hexagonal ScRuSi was studied in r2SCAN, where its lightness in the CIE L*a*b* color space equals 76, its redness (a*) equals 6, its yellowness (b*) equals 1 and its CIE 1976 a,b chroma equals 6.
TaRhAu2 (space group Pmma, orthorhombic) was studied in r2SCAN, where its lightness in the CIE L*a*b* color space equals 77, its redness (a*) equals 0.00, its yellowness (b*) equals -2 and its CIE 1976 a,b chroma equals 2.
Within r2SCAN, Zn5GaAl6 (space group C2/m, monoclinic) is found to have a lightness in the CIE L*a*b* color space of 93, a redness (a*) of -1, a yellowness (b*) of -3 and a CIE 1976 a,b chroma of 4.
Ca2AgGa (space group Fm-3m, cubic) was studied in r2SCAN, where its lightness in the CIE L*a*b* color space equals 70, its redness (a*) equals 3, its yellowness (b*) equals -11 and its CIE 1976 a,b chroma equals 11.
Ta5Nb5Mo2 (space group C2/m) was studied in r2SCAN, where its lightness in the CIE L*a*b* color space equals 77, its redness (a*) equals 2, its yellowness (b*) equals -1 and its CIE 1976 a,b chroma equals 2.
Within r2SCAN, TiPd5Au4 (space group C2/m, monoclinic) is found to have a lightness in the CIE L*a*b* color space of 84, a redness (a*) of 2, a yellowness (b*) of 5 and a CIE 1976 a,b chroma of 5.
MgPd6Zn5 (space group Cmmm, orthorhombic) was studied in r2SCAN, where its lightness in the CIE L*a*b* color space equals 80, its redness (a*) equals 2, its yellowness (b*) equals 8 and its CIE 1976 a,b chroma equals 9.
Nb6Ir7Al16 (space group Fm-3m, cubic) was studied in r2SCAN, where its lightness in the CIE L*a*b* color space equals 79, its redness (a*) equals -4, its yellowness (b*) equals 3 and its CIE 1976 a,b chroma equals 5.
Within r2SCAN, Ba2Pd4Ga3Si (space group P-4m2, tetragonal) is found to have a lightness in the CIE L*a*b* color space of 85, a redness (a*) of -4, a yellowness (b*) of 14 and a CIE 1976 a,b chroma of 15.
Within r2SCAN, Pd3AgZn4 (space group Pmmm, orthorhombic) is found to have a lightness in the CIE L*a*b* color space of 84, a redness (a*) of 4, a yellowness (b*) of 14 and a CIE 1976 a,b chroma of 15.
GdPd2Si2 (space group I4/mmm) was studied in r2SCAN, where its lightness in the CIE L*a*b* color space equals 77, its yellowness (b*) equals 14 and its CIE 1976 a,b chroma equals 14.
Within r2SCAN+rVV10, ZrInBi2 (space group P4/mmm) is found to have a lightness in the CIE L*a*b* color space of 81, a redness (a*) of 2, a yellowness (b*) of 9 and a CIE 1976 a,b chroma of 9.